Calculated properties

Na3BS3 (space group C2/c) by DFT-r2SCAN -> net magnetization 0.0 μB per atom
Mg2ZrAlB8 (space group P2/m) by DFT-r2SCAN -> crystallographic density D_x 3.63 g/cm³, decomposition energy (negative if stable) 131 meV atom⁻¹, E_coh per atom 5.46 eV/atom, Fermi-level density of states 0.11 per eV per atom
Sc2RuPdC (space group P4/mmm) by DFT-r2SCAN -> electric field gradient (EFG) V_zz at carbon nuclei -2.67 ×10²¹ V/m², carbon electric field gradient (EFG) asymmetry parameter 0.00
Pd3Ga2 (space group I4/mmm) by DFT-r2SCAN -> theoretical electronic band gap 0.0 eV
NbSb3(PO4)6 (space group R3) by DFT-r2SCAN -> n_o 1.798, n (E ∥ c) 1.772
non-crystalline aluminum yttrium hafnium oxide (Y/(Al+Y+Hf) = 0.25, Hf/(Al+Y+Hf) = 0.24) by r²SCAN+rVV10 (remark: a learned potential made the glass) -> dens. 5.517 g/cm³, Young modulus 135.398 GPa, mean cationic coordination number ⟨CN⟩ 5.524, mean bond distance 2.042 Å, formation energy -3.524 eV/atom
non-crystalline aluminum silicon yttrium oxide (Si/(Al+Si+Y) = 0.34, Y/(Al+Si+Y) = 0.1) by r²SCAN+rVV10 (remark: a learned potential made the glass; this method failed its lab check; its conductivities tend to be low) -> κ at room temperature in the Allen-Feldman model 1.05 W/m·K, thermal diffusivity coefficient at room temperature 0.482 mm²/s
NdCrOSe2 (space group C2/m), temp. 300 K by DFT-r2SCAN -> lattice thermal conductivity κ_L of an individual 100 nm crystallite along the a axis 3.9 W/m·K, κ_L along b in a single 100 nm grain 6.4 W/m·K, grain-interior phonon thermal conductivity parallel to c at 100 nm grain size 3.4 W/m·K
Ba2Se3S (space group P1) by r²SCAN and r²SCAN+rVV10 (remark: signs depend on the cell's orientation) -> electro-optical coefficient r51 0.40 pm/V, electro-optical coefficient r61 0.39 pm/V, electro-optical coefficient r23 0.36 pm/V, electro-optical coefficient r53 -0.33 pm/V, electro-optical coefficient r21 -0.32 pm/V, electro-optical coefficient r42 -0.28 pm/V
LiUN2 (space group I41/amd) by DFT-r2SCAN -> rms displacement of Li along c at 298 K 0.157 Å, rms thermal displacement of Li atoms normal to the c axis at 298 K 0.106 Å, rms displacement of U along c at 298 K 0.057 Å, rms thermal displacement of U atoms normal to the c axis at 298 K 0.053 Å, rms displacement of N along c at 298 K 0.082 Å, rms thermal displacement of N atoms normal to the c axis at 298 K 0.084 Å
non-crystalline Sc2O3, N at an interstitial site (N_i) by DFT-HSE06 (remark: this method missed its lab check; a learned potential made the glass) -> spread (1σ) across sites of the vertical defect level above E_v for charge -3 to -2 0.38 eV
Mg5AgAu3 (space group P63/mcm) by DFT-r2SCAN -> spectral extent of optical hyperbolicity 0.00 eV, interband ε_2 averaged over 800–2500 nm 53
half-Heusler TaCoSn (space group F-43m), temp. 600 K by DFT-r2SCAN -> lattice thermal conductivity 11 W/m·K, lattice thermal conductivity κ_l in the absence of isotopic disorder 11 W/m·K, phonon thermal conductivity for a grain size of 100 nm 8.0 W/m·K, lattice thermal diffusivity α_L 4.7 mm²/s, constant-volume volumetric heat capacity ρc_v 2.35 MJ/(m³ K), anharmonic linewidth/frequency (heat-capacity-weighted, %) 1.1
Ba2MgB6O12 (space group R-3) by DFT-r2SCAN -> Pugh's ratio B/G 1.95, P-wave velocity V_P 5.46 km/s, shear-wave speed c_s 3.01 km/s, average sound velocity 3.36 km/s, Debye characteristic temperature 444 K, minimal lattice thermal conductivity (k_min) 1.3 W/m·K
Cs2Au2Cd3 (space group C2/m) by DFT-r2SCAN -> mean Bader atomic volume of cesium 40.1 Å³, mean Bader atomic volume of gold 31.0 Å³, mean Bader atomic volume of cadmium 28.4 Å³
ZrPtIn (space group F-43m) by DFT-r2SCAN -> min. optical phonon freq. at Γ (imag. as negative) 138.7 1/cm, orientation-averaged linear thermal expansion coefficient α_L(300 K) 7.966 ×10⁻⁶ K⁻¹, overall Grueneisen parameter (T = 300 K) 1.662